Crystal	Space group	System	experiment	Theory	Remark	Result
Re2Co3Al	Cmmm	no spin	-	r²SCAN	-	calculated band gap 0.00 eV
SrRh6Ge3Si	P-6m2	-	-	r²SCAN	-	G 85.6 GPa; Young's modulus 222 GPa; Poisson's ratio 0.30; density ρ 9.30 g/cc; bulk modulus of elasticity 184 GPa; universal anisotropy 0.18
BiSb₃O₉	P2₁/m	-	-	HSE	-	calculated band gap 3.76 eV
CuPt-type In₀.₅Ga₀.₅P	-	point defect C(P), 3a position (0, 0, 0.62), optimal growth conditions for forming this defect	-	r²SCAN with HSE06 band edges	-	ΔEf(q = 0) with the Fermi energy at the VBM 2.43 eV; ΔEf(q = -1) with the Fermi energy at the VBM 2.47 eV
RbLiMnTe₂ (rubidium lithium manganese telluride)	I4̄m2	-	-	r²SCAN+rVV10	-	average electron effective mass 1.90 m_0
LaNi₂Si (lanthanum nickel silicide)	R3̄m	(0001) slab, NM calculation	-	r²SCAN	-	WF 1.79 eV
BaCuInSe₃ (barium copper indium selenide)	Cmcm	evaluated at temperature T = 300 K	-	r²SCAN+rVV10	-	intragrain lattice thermal conductivity along a for a grain size of 100 nm 1.5 W/m·K; phonon thermal conductivity in the b direction inside one 100 nm grain 0.65 W/m·K; lattice thermal conductivity along the c axis within a single 100 nm grain 0.77 W/m·K
Ca2CuGe2	C2/m	-	-	r²SCAN	-	stiffness matrix element C46 6.4 GPa
MgGa₄O₇ (magnesium gallium oxide)	C2/c	point defect V(Mg), growth conditions most conducive to defect formation	-	r²SCAN with HSE06 band edges	further charges may be stable	defect formation energy E^f for a mid-gap Fermi level 4.50 eV
K₃Y₃ZrS₈ (potassium yttrium zirconium sulfide)	R3̄m	-	-	r²SCAN+rVV10	-	atomic volume 26.5 Å3/atom
Cu(111) on TiSi2(010) (C54 structure)	-	-	-	r²SCAN+rVV10	this method failed its lab check	work of separation 2.83 J/m^2; adhesion energy Wad (capped at twice the metal's surface energy) 2.83 J/m^2; contact angle 58 °
TiNbWAl intermetallic	P4mm	P = 2.5 GPa	-	vdW-DF3-opt2	-	N(E) within ~0.2 eV of EF 0.551 states/eV per atom; average band velocity magnitude at EF 2.824 10⁵ m/s
BiRhSe	P213	-	-	r²SCAN	-	bulk-to-shear modulus ratio 1.78; longitudinal elastic wave velocity (vl) 4.38 km s⁻¹; transverse sound velocity 2.48 km s⁻¹; average acoustic velocity 2.76 km s⁻¹; Debye temperature 296 K; amorphous limit of the lattice thermal conductivity 0.68 W/m·K
La₂Rh₂Au intermetallic	Cmmm	-	-	r²SCAN	-	resistivity temperature coefficient α at 300 K 0.34 % per K; ρ(77 K) 11 μΩ-cm; ρ_wire (8 nm, 300 K, best of three axes) 53 μΩ-cm; current-weighted average electron MFP ⟨ℓ⟩ at 300 K 4.4 nm; Drude momentum relaxation time at 300 K 6.7 fs; electronic part of the thermal conductivity at 300 K derived from the electrical resistivity via the W–F law 15 W/m·K
orthorhombic antimony(III) oxide	Pccn	-	optical gap = 3.3 eV (orthorhombic)	HSE	-	calculated smallest direct band-gap energy Eg,dir 2.91 eV
InTe	C2/m	-	-	r²SCAN+rVV10	-	indium electric field gradient (Vzz) -12.5 ×10²¹ V/m²; In-site field-gradient asymmetry parameter 0.29; magnitude of the In quadrupole coupling constant 233 MHz; In NQR frequency ν_NQR (highest line) 38.5 MHz; tellurium electric field gradient (Vzz) -12.8 ×10²¹ V/m²; Te-site field-gradient asymmetry parameter 0.54